Y4Mg3O9 [R32]
functional: r²SCAN
strain ε of the best symmetry-retaining coincidence lattice with Si(111): 19.9 %
minimum coincidence cell area A_min on Si(111) (misfit ≤ 2%): 244 Å²
misfit strain for the best simple symmetry-preserving match to Si(111): 20.1 %
in-plane strain for the best simple epitaxial match to the silicon (111) substrate: 20.1 %